Computed values

In on 3C-SiC (100) | r²SCAN | interfacial energy 1.75 J m-2
NiBi₂ on CdSe (0001) | r²SCAN | interfacial energy 0.47 J m-2
Ga on CdSe (101̄0) | r²SCAN | interfacial energy 0.25 J m-2
Er3Si5 on Si(111), with segregated B | r²SCAN | interfacial energy 0.51 J m-2
Ba on ZnTe(001) | r²SCAN | interfacial energy -4.39 J m-2
TaNi₂ on AlGaN₂ (0001) | r²SCAN | interfacial energy 0.62 J m-2
PdCoO₂ on Ge (100) | r²SCAN | interfacial energy -1.62 J m-2
TaGe₂ on Ge (100) | r²SCAN | interfacial energy 1.09 J m-2
LaZn5 on AlSb(001) | r²SCAN | interfacial energy 0.14 J m-2
BeAu on Si (110) | r²SCAN | interfacial energy 0.94 J m-2
PtTe₂ on 6H-SiC (0001̄) | r²SCAN | interfacial energy 0.85 J m-2
Pt₇Cu on SiGe (110) | r²SCAN | interfacial energy -2.39 J m-2
Ti2N on 6H-SiC(0001) | r²SCAN | interfacial energy 1.61 J m-2
Ti2Pd3 on Si(110) | r²SCAN | interfacial energy 0.02 J m-2
Ir on Ga2AsSb(001) | r²SCAN | interfacial energy 0.72 J m-2
AuAl2 on ZnO(10-10) | r²SCAN | interfacial energy -2.65 J m-2
Ir₂Si on Si (100), with segregated Y | r²SCAN | interfacial energy -0.55 J m-2
NiAs on AlN (0001) | r²SCAN | interfacial energy 1.97 J m-2
NiGe on O-terminated diamond (100) | r²SCAN | interfacial energy -0.70 J m-2
La3In on GaAs(110) | r²SCAN | interfacial energy -2.16 J m-2
ZrC on ZnO (0001) | r²SCAN | interfacial energy -3.49 J m-2
Pt2Te3 on GaN(0001) | r²SCAN | interfacial energy 1.97 J m-2
Li on ZnO (0001) | r²SCAN | interfacial energy -6.88 J m-2
Re on Ga₂AsP (110) | r²SCAN | interfacial energy 1.38 J m-2
PdGe on β-Ga₂O₃ (2̄01) | r²SCAN | interfacial energy 1.43 J m-2
YC2 on InGaP2(001) | r²SCAN | interfacial energy -0.17 J m-2
Li on SiGe (100) | r²SCAN | interfacial energy -0.95 J m-2
Sc on InAlP₂ (001) | r²SCAN | interfacial energy -2.62 J m-2
TiIr3 on InGaAs2(001) | r²SCAN | interfacial energy 1.16 J m-2
Nb₃Pt on diamond (111) | r²SCAN | interfacial energy 3.69 J m-2
CoAl on c-BN (001) | r²SCAN | interfacial energy 3.84 J m-2
Na on InAs (100) | r²SCAN | interfacial energy -0.736 J m-2